Q: What does DFT-r2SCAN give for Ba2SrCu2Sc2O5Se2 (Cmmm)?
A: The unit cell volume (56 atoms) is 942.5 Å³.

Task: estimate the DFT-HSE06 result for La3O (P6_322, no. 182).
Answer: unit cell volume 224.9 Å³ and number of atoms in the cell 8

Task: estimate the r2SCAN+rVV10 result for K8Sr8Sn8HCl38F (P1).
Answer: unit cell volume 1684 Å³ and number of formula units Z 1

Q: What does DFT-PBE give for NaLiSeS (P3m1)?
A: The unit cell volume (8 atoms) is 170.8 Å³.